Computed values

When beta-TeI is calculated with r²SCAN+rVV10, the mean Bader atomic volume of tellurium is 32.7 Å³ and the mean Bader atomic volume of iodine is 44.8 Å³.
When NaCaAsO4 in Pnma, #62 (for T = 600 K) is calculated with r2SCAN, the cutoff frequency for 50% of the phonon heat transport is 59 cm⁻¹ and the cutoff frequency for 90% of the phonon heat transport is 142 cm⁻¹.
We ran r2SCAN on Zr2CSe in R3m and found that its unscreened intraband plasma energy is 1.71 eV, its lowest bare plasma energy over all polarisations is 1.35 eV, its lowest-energy plasmon is 19.66 eV, its solar absorptance of an opaque sample is 53 %, its visible light transmittance of a 10 nm film is 37 % and its spectral width of the hyperbolic regime is 0.00 eV.
When the (30-34) facet of W5N6 in P63/mcm, #193 is calculated with r2SCAN, the vacuum work function is 4.4 eV.
When p-type conduction in CaTiTeO6 in P-31c, #163 is calculated with r²SCAN + spin-orbit coupling (remark: The holes are so heavy that they may hop rather than move in bands, which the calculation assumes), the thermoelectric power (TEP) at 300 K with doping of 1e+18 per cubic centimetre is 812 μV K⁻¹, the thermoelectric power (TEP) at 300 K with doping of 1e+19 per cubic centimetre is 614 μV K⁻¹, the thermoelectric power (TEP) at 300 K with doping of 1e+20 per cubic centimetre is 416 μV K⁻¹ and the thermoelectric power (TEP) at 300 K with doping of 1e+21 per cubic centimetre is 219 μV K⁻¹.
We ran r2SCAN on Ti8NiZn3 in P4/mmm, #123 and found that its enthalpy of formation is -0.2 eV per atom.
We ran r2SCAN on cubic RbClO4 in F-43m, #216 and found that its energy separation between the two highest valence bands is 0.00 eV.
When LiMnCr2F8 in Cmm2, #35 is calculated with r²SCAN+U, the enthalpy of formation is -3.0 eV per atom.
When Sr2Pt3Zn in P63/mmc, #194 is calculated with r2SCAN, the lightness (L*) is 74, the a* coordinate in CIELAB color space is 0.00, the CIELAB b* (+ yellow, − blue) is -1 and the CIELAB chroma is 1.
When RhPBr2 in C2/m, #12 (temperature: 300) is calculated with r²SCAN+rVV10, the phonon thermal conductivity along the c axis at 300 K from r2SCAN Boltzmann transport calculations is 9.81 W/(m·K).
We ran r2SCAN on MgZn7Se8 in F-43m, #216 (remark: signs depend on the cell's orientation) and found that its electro-optical coefficient r41 is -2.28 pm/V.
We ran HSE06+D3(BJ) on Na2Ga2STe3 in P3m1, #156 and found that its average DOS within approximately ±0.2 eV of the Fermi level is 0.531 states/eV per atom.
We ran r²SCAN+rVV10 on melt-quenched amorphous Al0.5Si0.5O1.597N0.102 (remark: a learned potential made the glass; this method failed its lab check; its conductivities tend to be low) and found that its κAF at 100 K is 0.463 W/(m·K), its κAF at 150 K is 0.689 W/(m·K), its κAF at 200 K is 0.856 W/(m·K), its κAF at 250 K is 0.979 W/(m·K), its κAF at 400 K is 1.19 W/(m·K) and its κAF at 500 K is 1.27 W/(m·K).
We ran r2SCAN on YNiGa3Ge in I4mm, #107 and found that its mean Bader atomic volume of yttrium is 15.3 Å³, its mean Bader atomic volume of nickel is 14.9 Å³, its mean Bader atomic volume of gallium is 17.2 Å³ and its mean Bader atomic volume of germanium is 22.3 Å³.
We ran r2SCAN on Sc5MgAl3 in P63/mcm, #193 and found that its unscreened plasma frequency is 2.22 eV, its √⟨v_F²⟩ is 2.33 ×10⁵ m/s, its ρλ is 26.5 ×10⁻¹⁶ Ω m², its minimum plasma frequency is 1.57 eV, its ħω_p (max) is 3.13 eV and its ρλ product along the best axis is 13.7 ×10⁻¹⁶ Ω m².
When WNiP in P-62m is calculated with PBEsol + spin-orbit coupling, the critical temperature for superconductivity with Coulomb parameter μ* = 0.10 is 9.3 K and the critical temperature for superconductivity with Coulomb parameter μ* = 0.16 is 5.2 K.
We ran r²SCAN with HSE06 band edges on interstitial C in MgB2C2 in Cmce (in the growth that favours it most) (remark: further charges may be stable) and found that its E_f(q = 0, EF = E_VBM) is 3.56 eV, its E_f(q = -1, EF = E_VBM) is 4.31 eV and its E_f(q = -2, EF = E_VBM) is 5.51 eV.
We ran PBEsol on HgTlInSnI4 in Cm and found that its B0 is 18 GPa.
When hexagonal Li3P in P63/mmc, #194 is calculated with r2SCAN, the √⟨u²⟩ per Cartesian component for Li at 298 K is 0.141 Å and the √⟨u²⟩ per Cartesian component for P at 298 K is 0.090 Å.
When Sc6PTe5 in C2/m, #12 is calculated with r2SCAN, the N_3d(EF) of Sc in states/(eV·Sc atom) is 0.97, the N_3p(EF) of P in states/(eV·P atom) is 0.012, the N_5s(EF) of Te in states/(eV·Te atom) is 0.002 and the N_5p(EF) of Te in states/(eV·Te atom) is 0.043.
When Ca5Ge2Te2 in Cmce, #64 is calculated with r²SCAN+rVV10, the energy above the convex hull is 0.0 meV atom⁻¹, the atomization energy per atom is 3.99 eV per atom, the volumetric mass density is 4.00 g/cm3 and the heat of formation with spin-orbit effects included is -1.296 eV per atom.
When NiSeO2 in P1 (at 300 K) is calculated with r²SCAN+U, the frequency below which phonons contribute 50% of κL in 100 nm grains is 53 cm⁻¹ and the frequency below which phonons contribute 90% of κL in 100 nm grains is 150 cm⁻¹.
We ran r2SCAN on Ba8Au2P in C2/m, #12 and found that its mean Bader atomic volume of barium is 49.4 Å³, its mean Bader atomic volume of gold is 56.9 Å³ and its mean Bader atomic volume of phosphorus is 44.4 Å³.
We ran r2SCAN on Pd5Pt3 in R-3m, #166 and found that its Pd-site μ_spin magnitude (incl. SOC) is 0.23 μ_B, its Pt-site μ_spin magnitude (incl. SOC) is 0.21 μ_B and its spin contribution to the total magnetic moment with SOC is 1.71 μB per formula unit.